## BaSrZn2In2 (space group P-3m1)
r2SCAN results
number of electrons in occupied 5p states per In atom: 3.3
In 5p-band center vs. EF (occupied states): -1.44 eV

## Ti2Ni3Ge(10-11) surface (space group P6_3/mmc)
r2SCAN results
WF: 3.78 eV

## FeV5O12 (space group P1)
r²SCAN+U results
elastic stiffness constant C11: 115 GPa
elastic stiffness constant C12: 49.5 GPa
elastic stiffness constant C13: 47.6 GPa
elastic stiffness constant C22: 128 GPa
elastic stiffness constant C23: 33.8 GPa
elastic stiffness constant C33: 116 GPa

## Ca2MgO3 (space group P-3m1)
r2SCAN results
pressure derivative of the highest mode frequency: 4.6 cm-1/GPa
−d ln ω_max/d ln V: 1.03
minimum mode Grüneisen parameter for frequencies at or above 50 cm-1: 1.03
bulk modulus: 129 GPa

## rhombohedral barium titanate, Ti vacancy (V_Ti), optimal growth conditions for forming the defect
r²SCAN with HSE06 band edges results
E_f(q = +2, EF = E_VBM): 3.08 eV
E_f(q = +1, EF = E_VBM): 3.37 eV
E_f(q = -1, EF = E_VBM): 5.95 eV
E_f(q = -2, EF = E_VBM): 8.04 eV
E_f(q = -4, EF = E_VBM): 9.55 eV

## Lu2CoB6 (space group Pbam)
r2SCAN results
CIE 1976 lightness: 73
a* value: -1
b* coordinate in CIELAB colour space: 2
C*ab: 2

## Nb8Pb (space group I4/mmm)
GFN1-xTB (tight binding) results
G_VRH: 36.62 GPa
isotropic Young's modulus in the Voigt–Reuss–Hill (VRH) scheme: 96.48 GPa
c11: 118.5 GPa
c12: 74.48 GPa
c13: 69.61 GPa
c33: 128.7 GPa

## C2H4K2N2O5 (space group P2_1/c)
r²SCAN+rVV10 results
calculated minimum direct band gap: 3.46 eV

## Ge2OF4 (space group Cc)
r²SCAN+rVV10 and r²SCAN results
peak center of the strongest Raman line: 60 cm^-1
area percentage of the strongest Raman peak: 13
Raman efficiency dS/dΩ of the most intense line: 46 ×10⁻⁹ per cm per sr
spectrally integrated Raman efficiency (all bands): 340 ×10⁻⁹ per cm per sr
directionally averaged high-frequency permittivity: 2.40

## Zr2TaFe (space group P4mm)
r2SCAN results
(ρλ)_max (worst transport axis): 19.6 ×10⁻¹⁶ Ω m²
spin polarization P of the electric current: 3 %

## HfV2Ga4 (space group I4/mmm), neutral vanadium-on-Hf antisite defect, supercell size: 28 atoms
r2SCAN results
average outward breathing displacement of the defect's nearest neighbours: -0.087 Å
greatest distance moved by any host atom: 0.087 Å

## MnCo3Ga2 (space group Cmmm)
r2SCAN results
magnetic moment per atom: 0.00 μB/atom

## FeRh6Ir (space group Fm-3m)
r2SCAN results
average interband contribution to Im(ε) in the 800–2500 nm range: 85

## Rh4Ir5 (space group I4/mmm)
r2SCAN results
ΔEf: -0.03 eV/atom

## MgNbRuAl (space group F-43m)
PBEsol results
G_VRH: 71.98 GPa
isotropic Young's modulus in the Voigt–Reuss–Hill (VRH) scheme: 188.6 GPa
c11: 217.3 GPa
c12: 139.2 GPa
c44: 108.3 GPa

## GeTa3(PO4)6 (space group R3)
PBEsol+U results
highest polar longitudinal optical phonon frequency: 1230 cm^-1